r2SCAN predicts that tetragonal CoHf2Mo (P4/mmm, No. 123) has a mean Bader charge (Hf) of 1.20 e, a mean Bader charge (Mo) of -1.15 e and a mean Bader charge (Co) of -1.25 e.
HSE06 gives monoclinic NaRbTe2Zn (C2/c, No. 15) a calculated smallest direct gap of 2.596 eV.
r2SCAN+rVV10 predicts that tetragonal Br2Cl4K2S (I4/m, No. 87) has a formation energy of -1.13 eV/atom.
r2SCAN predicts that tetragonal Ca2CoGe4Pt3 (P-4m2, No. 115) has a log moment slope with log volume of 1.88 and a hydrostatic bulk modulus of 111 GPa.
an optimally tuned hybrid (PBE-based) gives monoclinic Ga2O7Si2 (P2_1/c, No. 14) a tuned share of exact exchange at short range of 34.0 % and a spread of the Wannier function that it's tuned on of 0.87 Å².
r2SCAN gives hexagonal AgAu4Bi (P6/mmm, No. 191) an electrons per atom (filled shells, Bi 6p) of 3.3 and a band centre from the Fermi level (filled shells, Bi 6p) of -3.90 eV.
r2SCAN gives tetragonal BCoTa4 (P4/mcc, No. 124) a plasma frequency of 2.78 eV, a rms Fermi velocity of 2.51 ×10⁵ m/s, a resistivity times mean free path of 17.7 ×10⁻¹⁶ Ω m², a lowest plasma frequency of 2.59 eV, a highest plasma frequency of 3.13 eV and a resistivity times mean free path along best axis of 15.4 ×10⁻¹⁶ Ω m².
r2SCAN+rVV10 with HSE06 band edges gives nitrogen incorporated on the selenium sublattice (N_Se) in orthorhombic CsErSe3Zn (Cmcm, No. 63) (4c site (0, 0.95, 0.25), most favorable growth conditions for this defect) (remark: further charges may be stable) a formation energy with Fermi level in mid gap of 1.17 eV.